DFT results

- ZnBeO₂ [No. 122]: DFT-r2SCAN E(VB) − E(VB−1) 0.13 eV
- Zn₂GeS₄ [No. 121]: DFT-HSE06 computed band gap 3.62 eV
- La₂Cu₂AsO₂Se [No. 99]: DFT-r2SCAN shear modulus of elasticity 41.7 GPa, Young's modulus 107 GPa, Poisson ratio (ν) 0.28, theoretical density 6.71 g cm⁻³, B 77.8 GPa, universal anisotropy factor AU 0.30
- Rb₂CrCl₂F₄ [No. 139]: r2SCAN+U electric field gradient Vzz at Rb 4.40 ×10²¹ V/m², ηQ(Rb) 0.00, magnitude of the Rb quadrupole coupling constant 14.2 MHz, highest ν_NQR(Rb) 7.10 MHz, electric field gradient Vzz at Cr -6.32 ×10²¹ V/m², ηQ(Cr) 0.00
- Cr₅Mo₄Fe [No. 123]: DFT-PBEsol electronic DOS in a window of about ±0.2 eV centered on the Fermi energy 0.892 states/eV per atom, spin polarisation near the Fermi level 20.55 %, largest on-site spin moment 1.913 μ_B
- Zr₅Co₂In₄ [No. 55]: DFT-r2SCAN largest sphere-integrated spin magnetic moment 1.17 μ_B, avg. spin splitting (VBM − 1 eV to VBM) 0.021 eV, mean spin splitting ⟨ΔEs⟩ of the empty bands (lowest 1 eV) 0.021 eV, relative energy of the lowest-lying non-altermagnetic spin structure (lowest altermagnet taken as zero) -0.5 meV per magnetic atom
- Sr₂IrP [No. 11]: r2SCAN+rVV10 color coordinate L* 67, redness (a*) 5, color parameter b* 1, metric chroma C*ab 5
- CrNbSe₅ [No. 11]: r2SCAN+rVV10 magnitude of the Nb quadrupole coupling constant 19.4 MHz, highest ν_NQR(Nb) 3.22 MHz
- Ba₂BiTaO₆ [No. 12]: DFT-r2SCAN axial strain εa (%) at a volume strain of 1% 0.34, axial strain εb (%) at a volume strain of 1% 0.37, percentage change in lattice constant c for a volume change of 1% 0.26
- AgCu3Co4O12 [Im-3]: r2SCAN+U electric field gradient Vzz at Ag 0.40 ×10²¹ V/m², ηQ(Ag) 0.28, electric field gradient Vzz at Cu -13.1 ×10²¹ V/m², ηQ(Cu) 0.14, magnitude of the Cu quadrupole coupling constant 69.7 MHz, highest ν_NQR(Cu) 35.0 MHz
- delta-titanium hydride [No. 225], under uniaxial strain of +2% in the [110] direction: DFT-r2SCAN (remark: doubtful: the cells may differ in a second way, such as a distortion that only some of them made, so their differences needn't come from the stated change; without LO-TO splitting) highest Γ-point phonon frequency 1405 1/cm
- CoIrCuSi [No. 216]: r2SCAN + SOC Si orbital moment for magnetization along [110] 0.000 μ_B
- HfCoP [No. 62]: HSE06 + SOC σa/τ (undoped, 300 K) 14 ×10¹⁸ per Ω m s, σa/τ (undoped, 600 K) 14 ×10¹⁸ per Ω m s, σa/τ (undoped, 900 K) 16 ×10¹⁸ per Ω m s, undoped conductivity σ along lattice vector b divided by scattering time τ at 300 K 27 ×10¹⁸ per Ω m s, undoped conductivity σ along lattice vector b divided by scattering time τ at 600 K 35 ×10¹⁸ per Ω m s, undoped conductivity σ along lattice vector b divided by scattering time τ at 900 K 46 ×10¹⁸ per Ω m s
- BiTeF [No. 186]: r2SCAN+D3(BJ) formation enthalpy -1.22 eV/atom
- GST124 (GeSb₂Te₄) [No. 55]: r2SCAN+rVV10 mean Bader charge on germanium atoms 0.47 e, mean Bader charge on antimony atoms 0.49 e, mean Bader charge on tellurium atoms -0.36 e
- La₂GeS₅ [No. 14], 300 K: DFT-r2SCAN frequency at 50% cumulative lattice thermal conductivity 35 1/cm, frequency at 90% cumulative lattice thermal conductivity 85 1/cm
- C20H16 [P-1], at 1.5 GPa: HLE16 (remark: doubtful) harmonic mean of the directional hole effective masses 3.548 m0
- Ba₂InO₃F [No. 129], hole carriers: HSE06 + SOC thermoelectric power (TEP) at 300 K with doping of 1e+18 per cubic centimetre 552 μV/K, thermoelectric power (TEP) at 300 K with doping of 1e+19 per cubic centimetre 354 μV/K, thermoelectric power (TEP) at 300 K with doping of 1e+20 per cubic centimetre 156 μV/K, thermoelectric power (TEP) at 300 K with doping of 1e+21 per cubic centimetre 24 μV/K
- scandium oxyiodide (ScOI) [No. 12], 300 K: r2SCAN+rVV10 κL 4.0 W m⁻¹ K⁻¹, isotopically pure lattice thermal conductivity 4.0 W m⁻¹ K⁻¹, lattice thermal conductivity at a grain size of 100 nm 3.3 W m⁻¹ K⁻¹, lattice component of thermal diffusivity 2.5 mm²/s, heat capacity at constant volume (Cv) 1.57 MJ/(m³ K), heat-capacity-weighted anharmonic phonon linewidth as a percentage of frequency 1.9
- YSc₂Ru [No. 123]: DFT-r2SCAN interband ε2 at 3 eV 9.9, interband ε2 at 5 eV 6.8
- Y₄SbTe₃ [No. 65]: r2SCAN+rVV10 free-carrier plasma frequency 4.47 eV, Fermi velocity vF (rms) 6.82 ×10⁵ m/s, ρ0λ product 17.8 ×10⁻¹⁶ Ω m², minimum plasma frequency 4.30 eV, largest principal plasma frequency 4.66 eV, resistivity × MFP along the best axis 16.7 ×10⁻¹⁶ Ω m²
- I-4 ZnIn2Se4(100) on F-43m ZnSe(110): r2SCAN+rVV10 work of separation (WoS) 0.280 J/m2, shortest distance across the interface 2.41 Å, dipole-induced potential shift at the interface 0.598 eV
- Mn₃Pd₇ [No. 139]: DFT-r2SCAN formation enthalpy -0.41 eV/atom
- InSiTe3 [P-31m]: r2SCAN+D3(BJ) average volume per atom 31.3 Å³ per atom